DFT results

* Cd₄Se₇TeZn₄ (Pmm2): r²SCAN unit cell volume 422.2 Å³, number of atoms in the cell 16
* SbSe₄Ta (Cm): PBE+D3(BJ) unit cell volume 289.1 Å³, number of formula units Z 2
* RbBeP (P-6m2): PET-OMAD-S (machine-learned potential) unit cell volume 65.03 Å³, number of formula units Z 1
* Br₃CsSn (P4/mbm): GGA-PBEsol unit cell volume 379.0 Å³, number of atoms in the cell 10
* ilmenite-type AsLiO₃ (R3̄): r²SCAN unit cell volume (hexagonal axes, 30 atoms) 284.7 Å³
* AlW (P3m1): r²SCAN unit cell volume (Z = 3) 94.11 Å³
* hcp Tb: AM05 unit cell volume 61.62 Å³, number of atoms in the cell 2
* LaO₆ScY₂ (P3m1): WC unit cell volume (Z = 1) 134.1 Å³